Computed values

## Dy3GaS6 (110) [Cmc21], outermost layer S, subsurface Dy
r2SCAN results
surface energy γ: 0.64 J/m²